First-principles data

According to DFT (r2SCAN), ZrCu$_{2}$Cd [No. 225] has a Drude plasma energy ħΩ_p of 4.32 eV, a root-mean-square Fermi velocity of 5.85 ×10⁵ m/s and a ρλ of 15.9 ×10⁻¹⁶ Ω m².